According to DFT (LDA), LaY<sub>5</sub>Cl<sub>6</sub> (space group #8) (remark: doubtful: it includes the strain energy of another functional's geometry) has an E<sub>mix</sub> (ref. YCl and LaCl, both R-3m) of 2.394 meV/atom.